We ran r2SCAN+U and HSE06 on Mo1 O6 Sc1 Zr1 (space group No. 102) and found that its electronic permittivity is 5.06, its ionic permittivity is 72.6, its refractive index is 2.25, its birefringence is 0.060, its reflectance below the gap is 0.148 and its electronic polarisability is 14.9 Å³ per formula unit.
When Ba2 Mg1 Sb2 (space group No. 36) is calculated with r2SCAN and r2SCAN+rVV10, the electronic permittivity is 8.66, the ionic permittivity is 6.19, the refractive index is 2.94, the birefringence is 0.115, the reflectance below the gap is 0.243 and the electronic polarisability is 32.7 Å³ per formula unit.